Computed values

With r²SCAN+U, we obtain for monoclinic YMnF<sub>5</sub> (yttrium manganese fluoride) in C2/c a mean onsite force constant of the yttrium atoms of 268 N/m, a mean onsite force constant of the manganese atoms of 178 N/m and a mean onsite force constant of the fluorine atoms of 99 N/m.

Calculations on monoclinic SiC<sub>2</sub>N<sub>6</sub>H<sub>12</sub>F<sub>6</sub> in C2/m with r²SCAN+rVV10 yield a mean onsite force constant of the silicon atoms of 624 N/m, a mean onsite force constant of the carbon atoms of 998 N/m, a mean onsite force constant of the nitrogen atoms of 893 N/m, a mean onsite force constant of the hydrogen atoms of 271 N/m and a mean onsite force constant of the fluorine atoms of 175 N/m.

Calculations on orthorhombic TlNbB<sub>2</sub>O<sub>6</sub> in Pna2<sub>1</sub> with r2SCAN yield a mean onsite force constant of the thallium atoms of 24 N/m, a mean onsite force constant of the niobium atoms of 574 N/m, a mean onsite force constant of the boron atoms of 628 N/m and a mean onsite force constant of the oxygen atoms of 347 N/m.

With r²SCAN+rVV10, we obtain for Mg2HgCdSe4 in I-42m a mean onsite force constant of the magnesium atoms of 97 N/m, a mean onsite force constant of the mercury atoms of 70 N/m, a mean onsite force constant of the cadmium atoms of 91 N/m and a mean onsite force constant of the selenium atoms of 114 N/m.

Calculations on LiMnPO4 in Pnma with r²SCAN+U yield a mean onsite force constant of the lithium atoms of 47 N/m, a mean onsite force constant of the manganese atoms of 143 N/m, a mean onsite force constant of the phosphorus atoms of 1011 N/m and a mean onsite force constant of the oxygen atoms of 325 N/m.

With r2SCAN, we obtain for CaVOSe2 in C2/m a mean onsite force constant of the calcium atoms of 88 N/m, a mean onsite force constant of the vanadium atoms of 162 N/m, a mean onsite force constant of the oxygen atoms of 173 N/m and a mean onsite force constant of the selenium atoms of 98 N/m.

Calculations on triclinic Tm<sub>2</sub>Cu(SO<sub>4</sub>)<sub>2</sub>(TeO<sub>3</sub>)<sub>2</sub> in P-1 with r2SCAN yield a mean onsite force constant of the thulium atoms of 208 N/m, a mean onsite force constant of the copper atoms of 207 N/m, a mean onsite force constant of the tellurium atoms of 465 N/m, a mean onsite force constant of the sulfur atoms of 1235 N/m and a mean onsite force constant of the oxygen atoms of 305 N/m.

Calculations on Sr6Se5S in C2/m with r²SCAN+rVV10 yield a mean onsite force constant of the strontium atoms of 79 N/m, a mean onsite force constant of the selenium atoms of 78 N/m and a mean onsite force constant of the sulfur atoms of 70 N/m.